Simulation summary

We ran MACE-MPA-0 (machine-learned potential) on cubic Se3S in Im-3m, #229 and found that its volume of the conventional unit cell is 176.3 Å³ and its number of atoms in the cell is 8.
When δ-HAlO2 in Pmn21, #31 is calculated with r2SCAN, the unit cell volume is 56.11 Å³ and the number of formula units Z is 2.
We ran PBE+D3(BJ) on TiNbS3Se in P3m1 and found that its volume of the unit cell is 114.6 Å³ and its number of atoms in the cell is 6.
We ran r2SCAN on trigonal CsNaSeF6 in P312, #149 and found that its unit cell volume (Z = 1) is 182.0 Å³.
We ran r2SCAN on tetragonal CoIn2 in P4/mmm, #123 and found that its cell volume (Z = 1) is 58.59 Å³ and its volume per atom is 19.53 Å³.
When Sr3Ga2TiO8 in Pm is calculated with r2SCAN, the cell volume (28 atoms) is 358.1 Å³.
We ran r2SCAN on tetragonal germanium dioxide in I-42d, #122 and found that its unit cell volume (12 atoms) is 192.1 Å³ and its volume per atom is 16.01 Å³.
We ran r2SCAN+rVV10 on rhombohedral Ti3VSe8 in R-3m, #166 and found that its unit cell volume (hexagonal axes, Z = 3) is 802.1 Å³.
When tetragonal YPt2Ge2 in I4/mmm, #139 is calculated with PBEsol, the unit-cell volume is 181.8 Å³, the number of atoms in the cell is 10 and the volume per atom is 18.18 Å³.
We ran r2SCAN on monoclinic RbBa2PO3NF in P21/c, #14 and found that its unit-cell volume (36 atoms) is 614.9 Å³.
We ran PBEsol+D3 on H5PCl2 in Imm2 and found that its cell volume V is 263.2 Å³ and its number of formula units Z is 2.
We ran PET-OMat-S (machine-learned potential) on tetragonal CaSiP2 in I-42d, #122 and found that its volume of the unit cell is 349.6 Å³ and its number of formula units Z is 4.
We ran PBE on trigonal CSi5 in P3m1, #156 and found that its conventional cell volume (6 atoms) is 101.8 Å³.
When tetragonal BaNd2ZnO5 in I4/mcm, #140 is calculated with r2SCAN, the conventional cell volume is 530.3 Å³ and the number of formula units Z is 4.
We ran r2SCAN+rVV10 on PbS2 in P63mc and found that its unit cell volume (Z = 2) is 145.3 Å³.
We ran PET-OMAD-S (machine-learned potential) on tetragonal V2In in I4/mmm, #139 and found that its unit cell volume is 93.39 Å³ and its number of formula units Z is 2.
We ran PBEsol on rhombohedral LaFe2Ge in R-3m, #166 (remark: doubtful: it relaxed to a cell whose proportions differ from the given one's by over 8%) and found that its cell volume (hexagonal axes, 12 atoms) is 220.1 Å³.
When tetragonal TiCu2Al3 in P4/mmm, #123 is calculated with vdW-DF-cx, the unit cell volume is 83.90 Å³ and the number of formula units Z is 1.
We ran PBEsol on orthorhombic Mn3Co3In2N2 in Pmmm, #47 and found that its volume of the unit cell (Z = 1) is 111.1 Å³.
We ran r2SCAN+rVV10 on rhombohedral Rb3Sc2Cl9 in R-3c, #167 and found that its cell volume V (hexagonal axes, Z = 6) is 2292 Å³.
When RuPtPdSi3 in P4mm is calculated with PBEsol, the cell volume V is 81.17 Å³ and the number of atoms in the cell is 6.
When triclinic Hg2AsI2 in P-1, #2 is calculated with vdW-DF3-opt1, the unit cell volume is 327.6 Å³ and the number of formula units Z is 2.
We ran r2SCAN+rVV10 on orthorhombic HoErFeB6 in Pbam, #55 and found that its unit cell volume (36 atoms) is 360.0 Å³ and its volume per atom is 10.00 Å³.
When tetragonal Ba2ZnAl4Ge3 in P-4m2, #115 is calculated with r2SCAN, the unit cell volume is 227.1 Å³, the number of formula units Z is 1 and the volume per atom is 22.71 Å³.